First-principles data

| Formula | Space group | System | Theory | Calculated VBM–CBM gap [eV] |
|---|---|---|---|---|
| F3 K1 V1 | Pm3̄m | on the lattice of KMgF3 | r2SCAN | 1.62 |
| Na3 S2 Se1 | P6̄2m | - | HSE06 | 1.16 |